Simulation summary

Calculations on B2 titanium aluminide with PET-OMat-S (machine-learned potential) yield a conventional cell volume (2 atoms) of 32.23 Å³.